Calculated properties

With r²SCAN+rVV10, we obtain for glassy Hf0.59Si0.3Zr0.11O2 (remark: a learned potential made the glass) a harmonic heat capacity (500 K) of 0.412 J/(g K) and a harmonic heat capacity (600 K) of 0.430 J/(g K).
With r2SCAN meta-GGA, we obtain for TaZr3C4 (space group Pm-3m, no. 221) a bulk modulus of 257 GPa.